First-principles data

Compound  Space group  System  Theory  Result  measured
orthorhombic HgSrGeSe₄  Ama2, No. 40  -  DFT-r2SCAN  density 5.63 g/cm³; energy above competing phases -14 meV/atom; cohesive energy 3.24 eV/atom  density 5.814 g/cm³ (orthorhombic, 153 K, calculated from the unit cell)
olivine CoLiPO₄  -  -  r²SCAN+U  density 3.77 g/cm³; energy above competing phases -5 meV/atom  -
orthorhombic AuRb₂P  Cmcm, No. 63  -  r²SCAN+rVV10  density 5.47 g/cm³; energy above competing phases -56 meV/atom; cohesive energy 2.81 eV/atom  -
monoclinic TaAgOCl₄  C2/m, No. 12  -  r²SCAN+rVV10  density 4.76 g/cm³; energy above competing phases 31 meV/atom; cohesive energy 4.45 eV/atom  -
3C-SiC  -  biaxial ε∥ = +4.5%, (110) plane  DFT-PBEsol  density 2.982 g/cm³; mean distance to the nearest neighbour 1.911 Å; shortest distance from C to its first shell of neighbours 1.911 Å; longest distance from C to its first shell of neighbours 1.962 Å; strain normal to the (110) plane -1.059 %  unstrained SiC (cubic, F-43m): density 3.2 g/cm³ (298 K)
8H-TaCrBa₂O₆  -  -  r²SCAN+U  density 7.43 g/cm³; energy above competing phases -68 meV/atom  -
triclinic VBr₃  P-1, No. 2  -  r²SCAN+U+rVV10  density 4.39 g/cm³; energy above competing phases -59 meV/atom  VBr3 (BiI3 type, R-3): density 4.2 g/cm³ (298 K, pycnometer)
hexagonal Ir₃Ca₅O₁₂  P-62m, No. 189  -  DFT-PBE  density 6.43 g/cm³; energy above competing phases -78 meV/atom; cohesive energy 5.40 eV/atom; states at Fermi level 0.52 per eV per atom  -